DFT results

compound, symmetry, case, theory, energy measured from that of the P3m1 ordering with an unlike-pair fraction of 0% [meV/atom]
trigonal Ta₃NbW₂C₃, "P3m1, #156", "ordering with P3m1 symmetry, 25% of pairs unlike", RPA@r2SCAN, -19.64